We ran DFT-HSE06 on monoclinic Ca2Ge3O8 in C2/m and found that its unit cell volume is 302.1 Å³ and its number of atoms in the cell is 26.

When orthorhombic Au4NiIn2Sn in Pmm2 is calculated with DFT-PBEsol, the unit cell volume is 152.6 Å³, the number of formula units Z is 1 and the volume per atom is 19.08 Å³.

When ilmenite (FeTiO3) is calculated with DFT-PBE, the unit cell volume (hexagonal axes) is 314.7 Å³ and the number of formula units Z is 6.

When tetragonal Sr2HgGe in I4/mmm is calculated with DFT-r2SCAN, the unit cell volume (Z = 2) is 237.4 Å³.

When orthorhombic MgPb in Pmma is calculated with EAM (force field) (remark: doubtful: it relaxed to a cell whose proportions differ from the given one's by over 8%), the unit cell volume (4 atoms) is 102.7 Å³.

When trigonal CdHg5Te6 in P31m is calculated with DFT-PBEsol, the unit cell volume (Z = 1) is 414.9 Å³.

When orthorhombic Sn2S3Se in Ima2 is calculated with DFT-PBE, the unit cell volume is 605.2 Å³ and the number of formula units Z is 4.

When RhTeBr in P3m1 is calculated with rev-vdW-DF2, the unit cell volume (3 atoms) is 74.80 Å³ and the volume per atom is 24.93 Å³.

We ran DFT-r2SCAN on tetragonal Mg4NiPd in P4/mmm and found that its unit cell volume is 102.7 Å³ and its number of atoms in the cell is 6.

We ran DFT-r2SCAN on monoclinic Ba2SrPb2O7 in Cm and found that its unit cell volume (48 atoms) is 792.5 Å³ and its volume per atom is 16.51 Å³.

We ran DFT (LDA) on cubic Al3Ge in Fm-3m and found that its unit cell volume (16 atoms) is 268.4 Å³.

When monoclinic Li2In2SiSe6 in Cc is calculated with DFT-r2SCAN, the unit cell volume (44 atoms) is 1137 Å³ and the volume per atom is 25.83 Å³.